GdBi17Te17Se18S (space group P1) | r2SCAN+rVV10 | cell volume (54 atoms): 1701 Å³
intermetallic Mg<sub>6</sub>IrPd<sub>2</sub> (space group P-3m1, no. 164) | PET-OMAD-S (machine-learned potential) | unit-cell volume: 153.3 Å³ | number of formula units Z: 1
lithium aluminum oxide (space group P4/mmm, no. 123) | MACE-MPA-0 (machine-learned potential) | unit cell volume: 31.16 Å³ | number of formula units Z: 1
yttrium scandium gallium nitride (YSc<sub>3</sub>GaN<sub>5</sub>) (space group Cm, no. 8) | PBEsol | cell volume V: 231.7 Å³ | number of formula units Z: 2
GdPd2PtB (space group P4mm) | r2SCAN | conventional cell volume (5 atoms): 79.55 Å³
magnesium cadmium telluride (MgCd<sub>3</sub>Te<sub>4</sub>) (space group Amm2, no. 38) | LDA | cell volume V: 520.1 Å³ | number of atoms in the cell: 16 | volume per atom: 32.51 Å³
cesium aluminum silicide (CsAlSi) (space group P6<sub>3</sub>/mmc, no. 194) | r2SCAN+D3(BJ) | unit cell volume: 193.7 Å³ | number of formula units Z: 2
titanium palladium sulfide (TiPdS<sub>2</sub>) (space group P-6m2, no. 187) | HSE06 | cell volume V (Z = 1): 71.09 Å³
Sr3Cu2AgZn3 (space group P-62c) | PET-OMat-S (machine-learned potential) | unit cell volume: 426.2 Å³ | number of formula units Z: 2
yttrium hafnium nitride (Y<sub>2</sub>Hf<sub>2</sub>N<sub>3</sub>) (space group R-3m, no. 166) | r2SCAN | cell volume V (hexagonal axes, Z = 3): 314.4 Å³ | volume per atom: 14.97 Å³
lithium copper oxide (LiCuO<sub>2</sub>) (space group Cmme, no. 67) | r2SCAN+rVV10 | cell volume V: 152.3 Å³ | number of formula units Z: 4 | volume per atom: 9.520 Å³
Hg<sub>6</sub>Se<sub>4</sub>TeS (space group Cm, no. 8) | N12 | unit cell volume: 716.2 Å³ | number of atoms in the cell: 24
palladium nickel silicide (PdNiSi<sub>2</sub>) (space group Pmn2<sub>1</sub>, no. 31) | r2SCAN | volume of the conventional unit cell (Z = 2): 107.3 Å³ | volume per atom: 13.41 Å³
VTi<sub>2</sub>C<sub>2</sub>N (space group P-3m1, no. 164) | PET-OMAD-S (machine-learned potential) | cell volume (Z = 1): 55.61 Å³
Ag<sub>3</sub>Ge<sub>2</sub>Si<sub>3</sub>P<sub>6</sub> (space group I-43m, no. 217) | r2SCAN+rVV10 | unit cell volume: 1054 Å³ | number of formula units Z: 4
barium phosphide (Ba<sub>3</sub>P<sub>14</sub>) (space group R32, no. 155) | r2SCAN+rVV10 | unit cell volume (hexagonal axes, Z = 3): 1340 Å³
Li2ZrCl6 (space group R-3) | r2SCAN+D3(BJ)-ATM | unit cell volume (hexagonal axes): 609.8 Å³ | number of formula units Z: 3 | volume per atom: 22.59 Å³
V2CS (space group P63/mmc) | PET-MAD-S 1.6 (machine-learned potential) | unit cell volume (8 atoms): 91.49 Å³
α-tellurium dioxide | PBEsol | conventional cell volume (12 atoms): 173.0 Å³
LuAP (space group R32, no. 155) | MACE-MPA-0 (machine-learned potential) | cell volume V (hexagonal axes, Z = 6): 333.7 Å³ | volume per atom: 11.12 Å³
lithium peroxide (space group Fm-3m, no. 225) | r2SCAN | unit-cell volume (8 atoms): 63.59 Å³
SrCuTeF (space group P4/nmm, no. 129) | rev-vdW-DF2 | volume of the unit cell (Z = 2): 167.1 Å³
Ce<sub>2</sub>N<sub>2</sub>Se (space group P-3m1, no. 164) | r2SCAN | cell volume V (Z = 1): 93.40 Å³ | volume per atom: 18.68 Å³
lutetium chromium oxide (Lu<sub>2</sub>CrO<sub>6</sub>) (space group I-42m, no. 121) | PBEsol | cell volume (Z = 2): 228.3 Å³ | volume per atom: 12.69 Å³
sulfur (space group P3<sub>2</sub>21, no. 154) | vdW-DF | cell volume: 78.41 Å³ | number of atoms in the cell: 3
intermetallic CuAl (space group Pm-3m, no. 221) | PBE+SOC | unit-cell volume: 26.86 Å³ | number of atoms in the cell: 2 | volume per atom: 13.43 Å³
pyrite-type platinum diphosphide | r2SCAN | unit cell volume: 187.7 Å³ | number of atoms in the cell: 12
AlAsO4 (space group C2221) | PBEsol | conventional cell volume (24 atoms): 371.3 Å³
intermetallic HfAuAl (space group P6<sub>3</sub>/mmc, no. 194) | HSE06 | unit cell volume (Z = 2): 108.2 Å³
intermetallic W<sub>3</sub>Cr (space group Fm-3m, no. 225) | r2SCAN | volume of the unit cell (16 atoms): 237.9 Å³
intermetallic Ta<sub>8</sub>Ni<sub>3</sub>Pt (space group P422, no. 89) | vdW-DF-cx | unit cell volume: 189.8 Å³ | number of formula units Z: 1 | volume per atom: 15.82 Å³
gadolinium yttrium nitride (GdYN<sub>2</sub>) (space group R-3m, no. 166) | PBE | cell volume V (hexagonal axes): 181.4 Å³ | number of atoms in the cell: 12